{"compound": "cubic Cs2NaFeF6", "space_group": "Fm-3m, cubic", "method": "r2SCAN+U shifted to the HSE06 gap", "long-wavelength refractive index": 1.54, "electronic part of the relative permittivity (ε_el)": 2.37, "real refractive index (589 nm)": 1.55, "V-number": 61, "threshold energy for direct absorption of 1 per micrometer [eV]": 6.07, "computed blueshift of the absorption onset from the bandgap [eV]": 0.76}